Calculated properties

Within HSE, monoclinic Sr2Ag2Bi2Se3S3 (Pm) (superlattice with 1/1 periodicity) is found to have a ΔH_f of -0.92 eV/atom.
Within r2SCAN+rVV10, zincblende AlP (F-43m) is found to have a highest Γ phonon frequency (with NAC) of 503 cm-1 and an ω_LO(Γ) of 503 cm-1. In experiments on it, the zone-centre LO phonon is 62.1 meV (zincblende).
triclinic CuSn(SO4)2 (P-1) was studied in r²SCAN, where its formation energy relative to the convex hull equals 81 meV atom⁻¹, its cohesive energy equals 4.27 eV/atom, its density equals 4.36 g cm⁻³ and its formation energy with SOC equals -1.283 eV/atom.
TaNb3PN3 (Cm) was studied in PET-OMAD-S (machine-learned potential), where its cell volume per atom equals 11.9 Å^3/atom.
Within r²SCAN, tetragonal ZrTiN2 (P4/mmm) is found to have a hyperbolic window width of 0.00 eV and a mean imaginary dielectric constant ε₂ due to interband transitions at wavelengths of 800 to 2500 nm of 3.8.
triclinic GaPO3Se (P1) was studied in r²SCAN, where its maximum Pockels coefficient r_max equals 2.87 pm/V, its (n³r)_max equals 15.1 pm/V and its max. EO figure of merit n³r/ε_r (ε_r parallel to the field) equals 2.76 pm/V.
Within r2SCAN+rVV10, a-La2O3–Al2O3 (89 mol% La2O3, 11 mol% Al2O3) (remark: a learned potential made the glass) is found to have a minimum thermal conductivity κ_min at room temperature from the Cahill model of 0.72 W m⁻¹ K⁻¹, a high-temperature k_min from the Cahill model of 0.78 W m⁻¹ K⁻¹, a longitudinal acoustic velocity of 4.56 km s⁻¹ and a transverse elastic wave velocity of 2.27 km s⁻¹.
Hf2TiCrN4 (Imma) (Imma order with 62% unlike pairs) was studied in MACE-MPA-0 (machine-learned potential), where its incompressibility equals 219 GPa.
Within r²SCAN, tetragonal Ba2TiTaO6 (P4/mmm) is found to have a density of 7.480 g cm⁻³, a nearest-neighbor distance averaged over all atoms of 2.184 Å, an a-axis lattice constant of 5.731 Å, a unit-cell parameter c of 4.052 Å and a mean bond length between the Ti site and its 6 nearest neighbours of 2.039 Å.
Rb2HgCdF6 (Fm-3m) was studied in r2SCAN shifted to the HSE06 gap, where its long-wavelength limit of the optical refractive index n_∞ equals 1.55, its high-frequency dielectric constant equals 2.40, its real part of the complex refractive index at 589 nm equals 1.57, its ν_d equals 48, its photon energy hν at the 1 per micron onset of direct absorption equals 5.63 eV and its theoretical absorption onset relative to the band gap equals 2.03 eV.
Within r²SCAN, monoclinic V3Ni9Cu3Zn (P21/m) is found to have a cell volume per atom of 11.1 Å^3/atom.
Within r2SCAN+rVV10, orthorhombic YPS (Pnma) is found to have a G-modulus of 58 GPa and an E of 144 GPa.
Within r²SCAN, tetragonal Sc2RuAg (P4/mmm) is found to have a PDOS(E_F) of scandium 3d orbitals per eV per atom of Sc of 0.46, a PDOS(E_F) of ruthenium 4d orbitals per eV per atom of Ru of 0.22 and a PDOS(E_F) of silver 4d orbitals per eV per atom of Ag of 0.048.
Sb-121 Moessbauer spectrometry of tetragonal La5Cu2Sb (I4/mcm) was studied in r²SCAN, where its δ(Sb) relative to InSb equals 1.38 mm/s, its Sb Mössbauer quadrupole coupling constant e²qQ equals 3.84 mm/s, its Sb-site V_zz equals -8.76 ×10²¹ V/m² and its η_Q(Sb) equals 0.00.
Within r2SCAN+rVV10, NbAs(001) (I41md)/Ni5Ge3(110) (C2) is found to have a shortest interfacial contact distance of 2.36 Å.
Within r2SCAN+D3(BJ), monoclinic Sc4S2TeSeCl4 (Cm) (remark: doubtful) is found to have an electron effective mass m* of 1.12 m_e.